crystal	space group	system	theory	remark	result
Na3TaS4	I-42m, #121	-	DFT-PBEsol	-	bulk modulus 24 GPa
ZrRh2Zn	P4/mmm, #123	-	DFT-r2SCAN	-	states at the Fermi level per eV per atom of its element (Zr 4d) 0.22; states at the Fermi level per eV per atom of its element (Rh 4d) 0.079; states at the Fermi level per eV per atom of its element (Zn 3d) 0.005
GaAs(110) covered by monoclinic Ga2O3(100)	-	-	r2SCAN+rVV10	-	work of separation 0.336 J/m²; shortest distance across 3.00 Å; interface dipole 0.521 eV
Li2Ni5TiO8(001) slab	Immm, #71	-	DFT-r2SCAN	-	surface energy 1.03 J/m²
CePtSi	I4_1md, #109	neutral missing platinum atom (v_Pt)	DFT-r2SCAN	-	change of the net moment by a vacancy 0.03 μB
NASICON-type TlTi2(PO4)3	-	-	DFT-r2SCAN	-	energy above hull 0.0 meV/atom; cohesive energy 5.75 eV/atom; density 4.09 g/cm³; formation energy with spin-orbit coupling -2.648 eV/atom
MgSiAs2(001) on ZnSnAs2(100)	-	-	DFT-HSE06	not checked against measurements	valence offset (film less substrate) -0.41 eV; conduction offset (film less substrate) 0.68 eV
NaHClBr	Cm	-	DFT-PBEsol	-	bulk modulus 13 GPa
Cs2Zn3S4	Ibam, #72	electrons	HSE06 + spin-orbit coupling	-	highest power factor over relaxation time (600 K) 16 ×10¹⁰ W/(m K² s)
VPtSe3Te	Pm	sheet, 1 layer	r2SCAN+D3(BJ)	-	cleavage energy 0.44 J/m²
Y3Ni3Ga8(001) slab	Immm, #71	NM calculation	DFT-r2SCAN	-	work function 3.62 eV
LiAlTiO4	Imma	-	the RPA on the bulk modulus (on r2SCAN's orbitals)	-	bulk modulus by the RPA 149 GPa
SbTeCl	P63mc	-	r2SCAN+rVV10 shifted to the HSE06 gap	-	refractive index at long wavelengths 3.17; electronic permittivity 10.1; refractive index at 589 nm 3.89; birefringence at long wavelengths 0.346; birefringence at 589 nm 0.674; onset of direct absorption at 1 per μm 1.97 eV
Ba3Ca4H12Cl2	P-6, #174	-	DFT-r2SCAN	-	density 3.23 g/cm³; energy above competing phases 56 meV/atom; cohesive energy 3.10 eV/atom
CdSbSe2Cl	C2/m, #12	using the CdSbS2Cl cell parameters	MACE-MPA-0 (machine-learned potential)	-	bulk modulus 41 GPa
CaMg3Cu8	R3m, #160	-	DFT-r2SCAN	-	nearest neighbours (Cu–Cu) 2.47 Å; nearest neighbours (Mg–Cu) 2.82 Å; nearest neighbours (Ca–Cu) 2.93 Å
MgZn3S4	I-42m	-	DFT-HSE06	-	electronic permittivity 4.74; refractive index 2.18; birefringence 0.001; reflectance below the gap 0.137; electronic polarisability 21.5 Å³ per formula unit
CuSbS3	R-3, #148	T = 300 K	r2SCAN+rVV10	-	lattice thermal conductivity (a) 18 W/(m K); lattice thermal conductivity (b) 18 W/(m K); lattice thermal conductivity (c) 2.3 W/(m K)
BaSrMn2O6	Fm-3m, #225	-	HSE06, on the structure from r2SCAN+U, of the electrons alone, at long wavelengths	-	birefringence 0.000; refractive index 2.817
Lu6WO12	R-3, #148	temperature: 300	derived from AMSET without the carriers' screening of phonons (r2SCAN's bands fitted to HSE06's, with spin-orbit coupling), and from the phonons' Boltzmann equation (r2SCAN)	-	peak figure of merit with electrons at 900 K for the lattice scaled from 300 K 0.0147
LaYInGa	F-43m, #216	-	DFT-r2SCAN	-	permittivity at 633 nm (ε1) -6.5; permittivity at 633 nm (ε2) 26
NaTl	P6_3/mmc, #194	-	DFT-r2SCAN	-	mean Bader charge (Na) 0.77 e; mean Bader charge (Tl) -0.77 e
Mg4Rh3Au	R-3m, #166	-	DFT-r2SCAN	-	mean Bader basin volume (Mg) 5.2 Å³; mean Bader basin volume (Rh) 24.7 Å³; mean Bader basin volume (Au) 26.6 Å³
Pr2AuP3(001) slab	Pnma, #62	outermost layer PrP, subsurface Au	DFT-r2SCAN	-	outer atoms move out from slab middle (P) 0.07 Å; outer atoms move out from slab middle (Pr) -0.26 Å